Simulation summary

Q: What does HSE give for Mg3Bi2 in R-3?
A: The calculated least direct gap is 0.65 eV.